Mg4IrCu (I422, #97), at 7.5 gigapascals by DFT-HSE06 => electronic density of states near the Fermi level (within about 0.2 eV) 0.135 states/eV per atom
V4C (I41/amd) by DFT-HSE06 => electronic density of states near the Fermi level (within about 0.2 eV) 0.314 states/eV per atom
BaCu2P4 (I4/mmm) by LAK => electronic density of states near the Fermi level (within about 0.2 eV) 0.321 states/eV per atom
ScZrSe (P4/nmm), (110) surface, 10.7 Å film by DFT-r2SCAN => electronic density of states near the Fermi level (within about 0.2 eV) 0.835 states/eV per atom
dinickel germanide (Ni2Ge) (P63/mmc, #194), +1.6% [11-20] uniaxial strain by DFT-r2SCAN => electronic density of states near the Fermi level (within about 0.2 eV) 0.586 states/eV per atom, E_strain 1.385 meV per atom, applied uniaxial stress (σ > 0 for tension) 2.481 GPa
TaRh2Cu (Pmmm, #47) by DFT-PBEsol => electronic density of states near the Fermi level (within about 0.2 eV) 0.389 states/eV per atom, Fermi-surface average of vF 3.091 10⁵ m/s
PtPd2Cd (P4/mmm, #123) by rev-vdW-DF2 => electronic density of states near the Fermi level (within about 0.2 eV) 0.916 states/eV per atom, Fermi-surface average of vF 3.617 10⁵ m/s, Voigt–Reuss–Hill shear modulus 43.21 GPa, E_Hill 119.2 GPa, elastic stiffness constant C11 202.8 GPa, elastic stiffness constant C12 130.9 GPa
(0001)-oriented Rh2In3 surface (P-3m1, #164), 16.4 Å thick film by DFT-r2SCAN => electronic density of states near the Fermi level (within about 0.2 eV) 0.486 states/eV per atom
Sc4Te3 (R-3m, #166) by SCAN => electronic density of states near the Fermi level (within about 0.2 eV) 0.701 states/eV per atom
VRu2TiN4 (P3m1, #156) by rSCAN (remark: doubtful: the average over energy may be far from the value at the Fermi level itself, and can even change the other way) => electronic density of states near the Fermi level (within about 0.2 eV) 0.385 states/eV per atom
LaYS2 (P4/mmm, #123) by SOGGA11 => electronic density of states near the Fermi level (within about 0.2 eV) 0.514 states/eV per atom, Fermi-surface average of vF 7.158 10⁵ m/s
D022 VAl3 (I4/mmm), +1% biaxial strain in the (110) plane, other dimensions held by AM05 => electronic density of states near the Fermi level (within about 0.2 eV) 0.260 states/eV per atom, Fermi-surface average of vF 1.990 10⁵ m/s, E_strain 2.945 meV per atom, average of the two in-plane principal stresses (tension taken as positive) 3.297 GPa
Ta2MoCB2 (Pm, #6) by vdW-DF3-opt1 => electronic density of states near the Fermi level (within about 0.2 eV) 0.370 states/eV per atom
LaPdCuSn2 (P21/m), (010) surface, 8.9 Å film by DFT-HSE06 => electronic density of states near the Fermi level (within about 0.2 eV) 0.489 states/eV per atom
Ga3NAs2 (P3m1, #156), +1.2% (10-10) biaxial strain by DFT-HSE06 => electronic density of states near the Fermi level (within about 0.2 eV) 0.065 states/eV per atom, E_strain 2.682 meV per atom, average of the two in-plane principal stresses (tension taken as positive) 1.855 GPa
NbV4Pt5 (P4/mmm), (101) surface, 10.7 Å film by HISS (remark: doubtful: the cells may differ in a second way, such as a distortion that only some of them made, so their differences needn't come from the stated change) => electronic density of states near the Fermi level (within about 0.2 eV) 0.492 states/eV per atom